Computed values

GGA-PBEsol predicts that rhombohedral ordered OsSi₀.₂₅Ge₀.₇₅ (R3, rhombohedral) has a volume of the unit cell (hexagonal axes, 24 atoms) of 343.2 Å³.

PET-OMAD-S (machine-learned potential) predicts that orthorhombic Cu₃SbSe₄ (Pmm2, orthorhombic) has a cell volume of 178.2 Å³ and a number of formula units Z of 1.

HSE06 hybrid DFT predicts that monoclinic BaAgBiSe₃ (P2₁/m, monoclinic) has a cell volume (Z = 2) of 350.5 Å³ and a volume per atom of 29.21 Å³.

HSE06 hybrid DFT gives triclinic Al₈V₇O₂₅(BO₃) (P1, triclinic) a cell volume (44 atoms) of 502.9 Å³ and a volume per atom of 11.43 Å³.

GGA-PBEsol gives tetragonal LaRuCoSi₂ (I4̄m2, tetragonal) a volume of the unit cell (Z = 2) of 164.8 Å³.

DFT-LDA gives cubic ScFe (Pm3̄m, cubic) (remark: doubtful) a unit cell volume (Z = 1) of 28.07 Å³.

PET-OMat-S (machine-learned potential) gives Hg4S2TeSe (P-4m2) a unit-cell volume (16 atoms) of 484.8 Å³.

PBE+D3(BJ) gives monoclinic Bi₂SeTe₂ (C2/m, monoclinic) a unit-cell volume (Z = 4) of 614.4 Å³ and a volume per atom of 30.72 Å³.

HSE06 hybrid DFT predicts that orthorhombic Ti₈Sn₁₆O₄₇S (Amm2, orthorhombic) has a cell volume (Z = 2) of 1676 Å³ and a volume per atom of 11.64 Å³.

HSE06 hybrid DFT predicts that monoclinic GeSi₂ (P2₁/m, monoclinic) has a cell volume V of 251.4 Å³ and a number of atoms in the cell of 12.

r2SCAN meta-GGA predicts that orthorhombic Ba₂PtSiO₆ (P2₁2₁2₁, orthorhombic) has a cell volume of 600.4 Å³, a number of atoms in the cell of 40 and a volume per atom of 15.01 Å³.

DFT-LDA gives trigonal GaAlAsSb (P3m1, trigonal) a volume of the conventional unit cell of 100.5 Å³ and a number of formula units Z of 1.

MACE-MPA-0 (machine-learned potential) gives VMoO5 (Cm) a volume of the conventional unit cell (14 atoms) of 182.3 Å³ and a volume per atom of 13.02 Å³.

PET-MAD-S 1.6 (machine-learned potential) gives rhombohedral LaTeF (R3̄m, rhombohedral) a unit cell volume (hexagonal axes, Z = 6) of 515.0 Å³.

r2SCAN meta-GGA gives cubic ZrNiCuAl (F4̄3m, cubic) a cell volume V (16 atoms) of 231.3 Å³.

SevenNet-0+D3(BJ) (machine-learned potential) predicts that monoclinic CdHg₅S₆ (Pm, monoclinic) has a cell volume V of 311.1 Å³ and a number of atoms in the cell of 12.

GGA-PBEsol gives trigonal Ti₄Al₂CN (P3̄m1, trigonal) a conventional cell volume (8 atoms) of 106.3 Å³.

r2SCAN meta-GGA predicts that fcc LaH₃ has a unit-cell volume (Z = 4) of 173.1 Å³.

PET-MAD-S 1.6 (machine-learned potential) predicts that monoclinic In₂AlNSb₂ (C2/m, monoclinic) has a cell volume V of 592.0 Å³ and a number of atoms in the cell of 24.

GGA-PBEsol predicts that tetragonal Ti₄IrAu (P4/mmm, tetragonal) has a unit cell volume of 94.46 Å³, a number of atoms in the cell of 6 and a volume per atom of 15.74 Å³.

GGA-PBEsol predicts that monoclinic BaC₂ (C2/c, monoclinic) has a cell volume V of 270.5 Å³ and a number of atoms in the cell of 12.

HSE06+D3 predicts that triclinic C₆H₁₂Te₂ (P1̄, triclinic) has a volume of the unit cell of 473.6 Å³ and a number of atoms in the cell of 40.

r2SCAN meta-GGA predicts that tetragonal SrTi₂SnO₆ (P4/mmm, tetragonal) has a cell volume V of 120.2 Å³ and a number of formula units Z of 1.

GGA-PBEsol gives rhombohedral RbBiSe₂ (R3̄m, rhombohedral) a unit-cell volume (hexagonal axes, 12 atoms) of 374.9 Å³.

SevenNet-0 (machine-learned potential) gives Cd2BiBr (P3m1) a volume of the unit cell (4 atoms) of 151.6 Å³.

r2SCAN meta-GGA predicts that monoclinic Ba₅PdAu (C2/c, monoclinic) has a unit-cell volume (28 atoms) of 1418 Å³.

r2SCAN meta-GGA gives FrHgCu2S2 (C2/m) a unit cell volume of 353.2 Å³ and a number of formula units Z of 2.

GGA-PBEsol gives α-BiB₃O₆ (C2, monoclinic) a conventional cell volume (20 atoms) of 239.6 Å³.

r2SCAN meta-GGA predicts that orthorhombic ZnNbF₆ (Pmn2₁, orthorhombic) has a volume of the unit cell (Z = 2) of 190.6 Å³.

GFN1-xTB (tight binding) predicts that cubic Sn₃Ge₅ (P4̄3m, cubic) has a unit cell volume of 216.7 Å³ and a number of formula units Z of 1.

GGA-PBEsol gives cubic GaCdBi₂ (Fm3̄m, cubic) a volume of the conventional unit cell (Z = 4) of 409.1 Å³ and a volume per atom of 25.57 Å³.

r2SCAN meta-GGA predicts that hexagonal HfC (P6₃/mmc, hexagonal) has a unit-cell volume (12 atoms) of 150.0 Å³.